Calculated properties

We ran r2SCAN+U on Ca3ZnCoO6 in Cc and found that its total spin moment per formula unit is 0.00 μB.
We ran DFT (r2SCAN) on MoFe4Al8 in I4/mmm and found that its total spin moment per formula unit is 6.17 μB.
We ran DFT (PBE) on Y3Cr6Si2 in I-42m and found that its total spin moment per formula unit is 0.00 μB.
We ran MGGAC on TiAu6Zn in P4/mmm (remark: another spin order may be lower) and found that its total spin moment per formula unit is 1.68 μB.
We ran DFT (r2SCAN) on Mg5Ag in R-3m and found that its total spin moment per formula unit is 0.00 μB.
When L12-ordered Mn3Ir is calculated with hybrid DFT (HSE06), the total spin moment per formula unit is 4.19 μB.
When SrBiNbO5 in P4/mmm is calculated with DFT (r2SCAN), the total spin moment per formula unit is 0.00 μB.
We ran mTASK on GeRhF6 in R-3 (remark: another spin order may be lower) and found that its total spin moment per formula unit is 1.00 μB.
When Ba2NpO2(PO4)2 in C2/m is calculated with r2SCAN+U, the total spin moment per formula unit is 1.00 μB.
When Mo3TeSe4S in P3m1 is calculated with r2SCAN+rVV10, the total spin moment per formula unit is 0.00 μB.
When Mn5S4Se in R3m is calculated with DFT (PBEsol) (remark: another spin order may be lower), the total spin moment per formula unit is 23.62 μB.
We ran DFT (r2SCAN) on Fe5B3 in I4/mcm and found that its total spin moment per formula unit is 11.56 μB.
When Y24Al7WO48 in P1 is calculated with DFT (r2SCAN) (remark: the magnetic order is undecided), the total spin moment per formula unit is 3.00 μB.
We ran DFT (PBE) on Mg2Rh5GeB2 in P4/mbm and found that its total spin moment per formula unit is 0.00 μB.
We ran DFT (PBE) on LaOs3Pb2 in P6/mmm (remark: doubtful) and found that its total spin moment per formula unit is 0.32 μB.
When NiCoSnO5 in P-1 is calculated with r2SCAN+U+rVV10, the total spin moment per formula unit is 0.00 μB.
We ran DFT (r2SCAN) on VNi9Sb2 in P4/mmm and found that its total spin moment per formula unit is 0.00 μB.
When Li2ZnH4 in Fd-3m is calculated with DFT (r2SCAN), the total spin moment per formula unit is 0.00 μB.
When TlAu3Se2 in P-3m1 is calculated with vdW-DF-cx, the total spin moment per formula unit is 0.00 μB.
When Si4CN4 in Pna21 is calculated with DFT (r2SCAN), the total spin moment per formula unit is 0.00 μB.
When Cu6GaAl in P4/mmm is calculated with DFT (r2SCAN), the total spin moment per formula unit is 0.00 μB.
When Li4CoCuN2 in P6/mmm is calculated with r2SCAN+rVV10, the total spin moment per formula unit is 0.00 μB.
We ran DFT (r2SCAN) on Li3VS4 in Pmn21 and found that its total spin moment per formula unit is 0.00 μB.
When Sc5PdIn4 in P4/mmm is calculated with DFT (r2SCAN), the total spin moment per formula unit is 0.31 μB.